Cs$_{6}$Fe$_{3}$Br$_{14}$ (space group No. 1) | r2SCAN+U+rVV10 | conduction-band density-of-states effective mass: 5.6 m₀ | effective DOS N$_{c}$ (T = 300 K): 3.3e+20 cm⁻³ | energy difference from the first conduction band to the next with the same spin: 0.00 eV | spin splitting between the conduction band edges: 0.65 eV | effective mass of holes: 28 m₀ | density of states effective mass of holes: 6.6 m₀
FeOF (iron oxyfluoride) (space group No. 11) | r2SCAN+U+rVV10 | magnetic moment: 0.00 Bohr magnetons per atom
Sr$_{2}$FeCrO$_{6}$ (space group No. 1) | r2SCAN+U | closest Cr–O contact distance: 1.78 Å | closest Fe–O contact distance: 1.91 Å | closest Sr–O contact distance: 2.61 Å
Gd$_{3}$Cu$_{4}$Ge$_{4}$ (space group No. 71) | DFT-r2SCAN | electron occupation of the 5d subshell per gadolinium atom: 2.3 | centroid of the occupied Gd 5d PDOS (E$_{F}$ = 0): -2.73 eV | electron occupation of the 4f subshell per gadolinium atom: 7.0 | centroid of the occupied Gd 4f PDOS (E$_{F}$ = 0): -5.17 eV | electron occupation of the 3d subshell per copper atom: 9.7 | centroid of the occupied Cu 3d PDOS (E$_{F}$ = 0): -3.21 eV
Ga$_{8}$N$_{2}$AsP$_{3}$Sb$_{2}$ (space group No. 5) | PET-MAD-S 1.6 (machine-learned potential) | volume per atom: 19.5 Å³/atom
CoCO$_{3}$ (cobalt carbonate) (space group No. 62) | r2SCAN+U | single-crystal elastic constant C11: 158 GPa | single-crystal elastic constant C12: 79.9 GPa | single-crystal elastic constant C13: 101 GPa | single-crystal elastic constant C22: 218 GPa | single-crystal elastic constant C23: 114 GPa | single-crystal elastic constant C33: 193 GPa
4H-SiC (space group P63mc), Al on Si's site next to O on C's site | DFT-HSE06 (remark: shallow levels aren't counted) | highest stable charge state q$_{max}$: 1 e | most negative stable charge state: -1 e
CuAg$_{2}$Zn$_{8}$ (space group No. 12) | DFT-r2SCAN | ε″ (interband, 3 eV): 8.9 | ε″ (interband, 5 eV): 3.4
BiIn$_{2}$S$_{4}$ (space group No. 74) | r2SCAN+rVV10 | ε″ (interband, 3 eV): 4.6 | ε″ (interband, 5 eV): 10
La$_{4}$HfAs$_{5}$ (space group No. 79) | r2SCAN+rVV10 | closest Hf–As contact distance: 2.78 Å | closest La–As contact distance: 2.99 Å
ScAlTe$_{3}$ (space group No. 40) | r2SCAN+rVV10 (remark: elastically unstable) | ρ: 4.52 g/cm^3
Tb$_{2}$SiCl$_{2}$ (space group No. 164), $\mathrm{O_{Cl}}$, under the most favorable growth conditions for the defect | r2SCAN+rVV10 with HSE06 band edges | formation energy at the VBM for charge state 0: 2.26 eV | formation energy at the VBM for charge state -1: 2.29 eV
Au$_{8}$Si (space group No. 139) | DFT-r2SCAN | (ρλ)_max (worst transport axis): 12.6 ×10⁻¹⁶ Ω m²
La$_{2}$PdPtAu (space group No. 11) | DFT-r2SCAN | electric field gradient V$_{zz}$ at Pd: 5.71 ×10²¹ V/m² | EFG asymmetry (Pd): 0.60 | magnitude of the Pd quadrupole coupling constant: 91.1 MHz | frequency of the uppermost Pd NQR line: 25.7 MHz
Ca$_{3}$PdZn$_{8}$ (space group No. 12) | DFT-r2SCAN | E$_{f}$: -0.37 eV/atom
InGa3P3As (space group Amm2), +1% uniaxial strain along [001] | B1WC | calculated energy band gap: 1.73 eV